First-principles data

* Sr2Pt4Ga3Sb (space group P-4m2): r²SCAN CIE 1976 lightness 84, a* coordinate in CIELAB color space -1, CIELAB yellow-blue coordinate b* 10, C* (CIELAB color) 10
* RuGeSi (space group P4/nmm): BLYP wavenumber of the lowest-lying optical phonon at the Brillouin zone centre (negative if imaginary) 84.34 cm-1
* Ge3Se2S (space group C2/m), electrons: HSE06 + SOC highest power factor normalised by the relaxation time at 300 K with a Seebeck coefficient of magnitude no less than 100 microvolts per K 9.7 ×10¹⁰ W/(m K² s)
* BaSr2Bi2 (space group P-3m1), holes: HSE06 + SOC peak relaxation-time-normalized power factor at 600 K 12 ×10¹⁰ W/(m K² s), peak relaxation-time-normalized power factor at 900 K 19 ×10¹⁰ W/(m K² s)
* Na2BaSi2O6 (space group P21): r²SCAN Kurtz–Perry effective second-harmonic generation coefficient d_KP 0.18 pm/V, largest second-harmonic generation d coefficient for all-parallel polarisations 0.35 pm/V, Miller's ratio 0.044 pm/V
* ordered Sn0.5Ge0.5Se (space group Pmc21): r2SCAN+rVV10 EFG V_zz (Sn) -10.7 ×10²¹ V/m², EFG asymmetry (Sn) 0.37, EFG V_zz (Ge) -7.98 ×10²¹ V/m², EFG asymmetry (Ge) 0.20, magnitude of C_Q(Ge) 37.8 MHz, highest ν_NQR(Ge) 6.28 MHz
* chalcopyrite CdSnAs2: rVV10 isotropic modulus of rigidity 20.9 GPa, polycrystalline Young's modulus E 54.5 GPa, ν_iso 0.306, single-crystal elastic constant C11 64.9 GPa, single-crystal elastic constant C12 38.2 GPa, single-crystal elastic constant C13 38.3 GPa [experiment: Young's modulus = 75.3 GPa]
* LiGa4VO8 (space group C2/m): r2SCAN+U formation energy relative to the convex hull 16 meV per atom, density 5.54 g/cc
* Sc6ReO12 (space group R-3), start: r²SCAN: DFT (r2SCAN) r²SCAN bandgap before the G₀W₀ correction 0.44 eV
* C7H5KO5S (space group P-1): HSE high-frequency relative permittivity 2.65, optical refractive index 1.63, birefringence 0.305, below-bandgap Fresnel reflectance 0.057, electronic polarizability 17.5 Å³ per formula unit
* Ce3Ru2In3 (space group C2/m): r²SCAN Ce-5d N(E_F) per eV per Ce atom 0.45, Ce-4f N(E_F) per eV per Ce atom 0.79, Ru-4d N(E_F) per eV per Ru atom 0.20, In-5s N(E_F) per eV per In atom 0.025, In-5p N(E_F) per eV per In atom 0.30
* HgZn3Se4 (space group Pmn21), Fe on Zn's site, site 2a at 0 0.83 0.49, in the growth that favours it most: r2SCAN+rVV10 with HSE06 band edges (remark: further charges may be stable) E_form at the VBM (q = +1) -0.42 eV, E_form at the VBM (q = 0) 0.30 eV, E_form at the VBM (q = -1) 2.31 eV